AsO₈SbScY (I-4m2, No. 119)
functional: r2SCAN+D3(BJ)-ATM+SOC
unit cell volume (24 atoms): 311.1 Å³

LuZn₃ (Cmcm, No. 63)
functional: r²SCAN
unit cell volume: 276.8 Å³
number of formula units Z: 4

TlWF7 (R3)
functional: r²SCAN
unit-cell volume (hexagonal axes, 27 atoms): 454.1 Å³

Mg3SbBi (P3m1)
functional: PBE
cell volume: 140.2 Å³
number of atoms in the cell: 5

BaSi₂ (Cmmm, No. 65)
functional: r²SCAN
unit cell volume: 152.2 Å³
number of formula units Z: 2

Zr2S3Se (C2/m)
functional: PET-MAD-S 1.6+D3(BJ) (machine-learned potential)
volume of the unit cell: 576.7 Å³
number of atoms in the cell: 24

O₂PrSTi (P4/mmm, No. 123)
functional: PBE
remark: not the ground state
volume of the unit cell (Z = 1): 75.95 Å³

LuO₈Sb₂Y (C2, No. 5)
functional: r²SCAN
volume of the unit cell: 292.4 Å³
number of formula units Z: 2

Cr2CCl2 (P-3m1)
functional: r²SCAN
unit cell volume: 76.50 Å³
number of formula units Z: 1

HgNbSe₃ (P4/nmm, No. 129)
functional: r2SCAN+rVV10
cell volume (Z = 2): 243.7 Å³

chalcopyrite MgP₂Si
functional: r²SCAN
conventional cell volume: 332.4 Å³
number of atoms in the cell: 16

matlockite ClFPb
functional: PBEsol
volume of the conventional unit cell (Z = 2): 119.1 Å³
volume per atom: 19.84 Å³